Computed values

When phosphorus interstitial migration in 3C-SiC (charge state +3) is calculated with CCSD(T) embedded in RPA+ (remark: In r2SCAN a form with the displaced host atom further from the guest, or the host further rearranged, lies up to 0.5 eV below the lowest compact form; this method missed its lab check), the migration energy for three-dimensional diffusion is 1.81 eV.
We ran r²SCAN on P migration by the interstitial mechanism in GaN (wurtzite, charge -1) (remark: In r2SCAN a form with the displaced host atom further from the guest, or the host further rearranged, lies up to 0.5 eV below the lowest compact form; this method missed its lab check) and found that its migration energy within the (0 0 1) plane is 1.40 eV.
We ran RPA+ on HSE06's orbitals on Ag migration by the interstitial mechanism in GeO2 (rutile, charge +1) (remark: this method missed its lab check) and found that its migration barrier along [0 0 1] is 0.17 eV.